Computed values

Crystal & Space group & Method & Result & experimental value \\
\hline
rock-salt TlI & - & r2SCAN shifted to the HSE06 gap with spin–orbit coupling & n_∞ 2.48; high-frequency dielectric constant 6.16; refractive index at 589 nm 2.82; direct absorption edge (α = 1 μm⁻¹) 2.23 eV; computed absorption onset relative to the band gap 0.02 eV; direct absorption edge (α = 10 μm⁻¹) 2.92 eV & TlI (Cmcm): refractive index 2.78 (at 589 nm, 298 K), electronic permittivity 7.7 (square of refractive index, labelled sodium D line) \\
YAg(SO4)2 & P21/m & r2SCAN shifted to the HSE06 gap & n_∞ 1.67; high-frequency dielectric constant 2.80; refractive index at 589 nm 1.69; long-wavelength refractive-index anisotropy 0.045; birefringence (λ = 589 nm) 0.046; Abbe number 69 & - \\